First-principles data

When cubic BiLi3 is calculated with SevenNet-0 (machine-learned potential), the volume of the conventional unit cell (Z = 4) is 301.1 Å³ and the volume per atom is 18.82 Å³. When hexagonal GeNi3Pd3Si2 [P-6] is calculated with PBEsol, the cell volume is 113.3 Å³, the number of formula units Z is 1 and the volume per atom is 12.59 Å³.